r²SCAN+rVV10 run on monoclinic TiV2Cl6 (#12) finished: crystal density = 3.20 g/cm^3, ΔE vs. competing phases = -3 meV per atom, cohesive energy per atom = 4.32 eV per atom
r²SCAN run on NiGa (P213) finished: crystal density = 8.72 g/cm^3, ΔE vs. competing phases = 7 meV per atom, cohesive energy per atom = 4.14 eV per atom, electronic DOS g(E_F) = 0.34 per eV per atom
vdW-DF-cx run on trigonal SnSe (#164) finished: crystal density = 5.70 g/cm^3, ΔE vs. competing phases = 125 meV per atom, electronic DOS g(E_F) = 0.15 per eV per atom; vs experiment: SnSe (Pnma): density 6.17 g/cm³ (273 K)
r²SCAN run on Cu2CdO2 (I-42d) finished: crystal density = 6.22 g/cm^3, ΔE vs. competing phases = 107 meV per atom, cohesive energy per atom = 3.61 eV per atom
r²SCAN run on orthorhombic Cs2Au2TeS (#25) finished: crystal density = 5.89 g/cm^3, ΔE vs. competing phases = 18 meV per atom, cohesive energy per atom = 3.09 eV per atom
r²SCAN run on monoclinic VTcBr2Cl4 (#5) finished: crystal density = 3.65 g/cm^3, ΔE vs. competing phases = -17 meV per atom, cohesive energy per atom = 3.52 eV per atom
r²SCAN run on monoclinic LiBe3AlS5 (#4) finished: crystal density = 2.25 g/cm^3, ΔE vs. competing phases = 44 meV per atom, cohesive energy per atom = 4.41 eV per atom
PBE run on orthorhombic Ag2BaGeSe4 (#23) finished: crystal density = 5.51 g/cm^3, ΔE vs. competing phases = -30 meV per atom, cohesive energy per atom = 3.37 eV per atom; vs experiment: density 5.821 g/cm³ (orthorhombic, calculated from X-ray cell)
r²SCAN+D4 run on monoclinic AuOBr (#15) finished: crystal density = 7.63 g/cm^3, ΔE vs. competing phases = 51 meV per atom
r²SCAN run on orthorhombic Ba3ZnMoO7 (#63) finished: crystal density = 6.41 g/cm^3, cohesive energy per atom = 5.39 eV per atom
r²SCAN run on tetragonal KNaGdTaO5 (#129) finished: crystal density = 6.05 g/cm^3, cohesive energy per atom = 6.09 eV per atom
PBE run on trigonal Ca3Ni5In (#164) finished: crystal density = 5.64 g/cm^3, ΔE vs. competing phases = 42 meV per atom, cohesive energy per atom = 3.74 eV per atom, electronic DOS g(E_F) = 0.56 per eV per atom
r²SCAN run on monoclinic AlNbO4 (#12) finished: crystal density = 4.33 g/cm^3, ΔE vs. competing phases = -27 meV per atom, cohesive energy per atom = 6.66 eV per atom
r²SCAN+rVV10 run on Tl2CuI3 (Cmcm), no spin finished: crystal density = 6.54 g/cm^3, cohesive energy per atom = 2.71 eV per atom
r²SCAN+U run on tetragonal Cr3Ir4O14 (#136) finished: crystal density = 8.85 g/cm^3, ΔE vs. competing phases = -2 meV per atom, electronic DOS g(E_F) = 0.22 per eV per atom
r²SCAN+rVV10 run on orthorhombic RbAuAs2 (#64) finished: crystal density = 6.51 g/cm^3, cohesive energy per atom = 3.06 eV per atom
r²SCAN run on cubic RbMgI3 (#221) finished: crystal density = 4.10 g/cm^3, ΔE vs. competing phases = 65 meV per atom, cohesive energy per atom = 2.61 eV per atom
r²SCAN run on Heusler ScPd2Sn (Fm-3m) finished: crystal density = 8.94 g/cm^3, cohesive energy per atom = 4.76 eV per atom, electronic DOS g(E_F) = 0.42 per eV per atom
r²SCAN+rVV10 run on tetragonal ThNTe (#129) finished: crystal density = 9.26 g/cm^3, cohesive energy per atom = 6.15 eV per atom, electronic DOS g(E_F) = 0.489 per eV per atom
PBE run on cubic EuGa (#221) finished: crystal density = 7.01 g/cm^3, ΔE vs. competing phases = 11 meV per atom, cohesive energy per atom = 2.76 eV per atom, electronic DOS g(E_F) = 1.30 per eV per atom
r²SCAN run on orthorhombic Cs2Cd3Pb (#51) finished: crystal density = 5.93 g/cm^3, ΔE vs. competing phases = 72 meV per atom, cohesive energy per atom = 1.38 eV per atom, electronic DOS g(E_F) = 0.38 per eV per atom
r²SCAN run on monoclinic NaAlF4 (#14) finished: crystal density = 3.06 g/cm^3, ΔE vs. competing phases = 11 meV per atom, cohesive energy per atom = 4.97 eV per atom
r²SCAN+rVV10 run on cubic ZrReRuAl (#216) finished: crystal density = 10.82 g/cm^3, ΔE vs. competing phases = 304 meV per atom, cohesive energy per atom = 6.43 eV per atom, electronic DOS g(E_F) = 1.04 per eV per atom
r²SCAN+rVV10 run on rhombohedral KSr2Mg2P3 (#166) finished: crystal density = 2.75 g/cm^3, cohesive energy per atom = 3.35 eV per atom